| formula | symmetry | case | theory | remark | theoretical energy gap [eV] |
|---|---|---|---|---|---|
| SrGa4O7 | C2/c | +1.6% uniaxial strain along [001], other dimensions held | DFT (r2SCAN) | - | 3.19 |
| HgZnGe2As4 | I-4 | - | HSE06+D3 | - | 0.64 |
| CsYMgS3 | Cmcm | - | hybrid DFT (HSE06) | - | 3.89 |
| NbNiAl2 | P4/mmm | - | DFT (r2SCAN) | - | 0.00 |
| GaPSe4 | I-4 | - | r2SCAN+rVV10 | - | 1.64 |
| EuCr2F12 | P-1 | - | hybrid DFT (HSE06) | - | 1.15 |
| BaCaMgAs2 | Cmc2_1 | - | hybrid DFT (HSE06) | - | 1.22 |
| BaErFe4O7 | C2 | - | hybrid DFT (HSE06) | 4f levels left out | 1.95 |
| HoMn2O5 | Pbam | - | r2SCAN+U | 4f levels left out | 1.75 |
| MgCoP2O7 | P-1 | - | hybrid DFT (HSE06) | - | 4.86 |
| TlSr2Nb3O10 | P4/mmm | - | DFT (r2SCAN) | - | 1.96 |
| USe2Cl2 | C2/m | - | hybrid DFT (HSE06) | - | 2.01 |
| NaAg3ZrTe4 | P-43m | - | r2SCAN+rVV10 | - | 1.85 |
| MgAuAs | F-43m | - | hybrid DFT (HSE06) | - | 0.00 |
| CaRhIrP2 | P3_221 | - | hybrid DFT (HSE06) | - | 0.66 |
| PdFeOTe | P4/nmm | at 3 GPa | PBEsol+SOC | - | 0.00 |
| GeSi6C | Amm2 | -0.75% uniaxial strain along [001] | hybrid DFT (HSE06) | - | 0.00 |
| Na2Mg3Cl8 | R-3m | - | hybrid DFT (HSE06) | - | 6.58 |
| ScAlN2 | P3m1 | -1.5% uniaxial strain along [11-20] | GW (G0W0 from r2SCAN) | - | 4.46 |
| CsNiCuH6 | P312 | - | hybrid DFT (HSE06) | - | 1.53 |
| TaWGeSi3 | P4mm | +0.8% biaxial strain in the (100) plane | r2SCAN-L | - | 0.00 |
| LaPd8In2 | P-1 | (010) surface, 12.3 Å film | AM05 | - | 0.00 |
| HfRhPtAu | Pmmm | - | MS-B86bl | - | 0.00 |
| Be4PoTe3 | Pmn2_1 | - | HSE06+D3 | - | 2.54 |
| CsRb2CrCl8 | P2/m | - | hybrid DFT (HSE06) | - | 0.00 |
| LaYAgAl | P4mm | - | hybrid DFT (HSE06) | - | 0.00 |
| Cu2Sn2O5 | Pc | - | r2SCAN+rVV10 | - | 0.00 |
| MgPdAuZn | F-43m | - | DFT (r2SCAN) | - | 0.00 |
| Sn2Pb3STe4 | C2/m | - | hybrid DFT (HSE06) | - | 0.67 |
| PbMgCo2F8 | P2/m | - | r2SCAN+U | - | 3.74 |
| C5H4N2O2 | P21/m | at 3 GPa | HISS | - | 4.75 |
| BaLuCo4O7 | Pna2_1 | - | r2SCAN+U | - | 0.91 |